Calculated properties

Hf5Cd4Al (P4/mmm, no. 123), +1.5% (001) biaxial strain, out-of-plane dimension fixed by PBEsol → density of electronic states g(E) within roughly 0.2 eV on either side of the Fermi level 0.907 states/eV per atom, strain energy per atom 6.115 meV/atom, half-trace of the in-plane stress tensor (compression negative) 3.172 GPa
Ru3NiAl4 (Cmmm, no. 65) by SCAN → density of electronic states g(E) within roughly 0.2 eV on either side of the Fermi level 0.482 states/eV per atom
Hf4FeZn (P4/mmm) by HSE06 → density of electronic states g(E) within roughly 0.2 eV on either side of the Fermi level 0.455 states/eV per atom
Sc3Pt2Al (100) surface (Immm, no. 71), 7.1 Å slab by vdW-DF3-opt1 → density of electronic states g(E) within roughly 0.2 eV on either side of the Fermi level 0.730 states/eV per atom
Sc6MgZnO2 (Fm-3m, no. 225), +1.6% (110) biaxial strain, out-of-plane dimension fixed by r2SCAN+D3(BJ) → density of electronic states g(E) within roughly 0.2 eV on either side of the Fermi level 0.492 states/eV per atom, strain energy per atom 6.701 meV/atom, half-trace of the in-plane stress tensor (compression negative) 3.824 GPa
MgTaCo2 (Fm-3m, no. 225), lattice parameters set to MgTaIr2 values by r2SCAN → density of electronic states g(E) within roughly 0.2 eV on either side of the Fermi level 0.720 states/eV per atom, average vF 2.781 10⁵ m/s, spin polarisation in the vicinity of the Fermi level -4.66 %, largest on-site spin moment 1.072 μB
BaAgGa3 (100) surface (I4mm, no. 107), 6.7 Å slab by r2SCAN (remark: doubtful) → density of electronic states g(E) within roughly 0.2 eV on either side of the Fermi level 0.659 states/eV per atom
Ag3Ge (Pm-3m, no. 221) by r2SCAN+D3(BJ)+SOC → density of electronic states g(E) within roughly 0.2 eV on either side of the Fermi level 0.317 states/eV per atom, average vF 10.76 10⁵ m/s